Computed values

Formula	Symmetry	Theory	States at the Fermi level [per eV per atom]
CaEuFeNbO6	F-43m	r2SCAN+U	0.14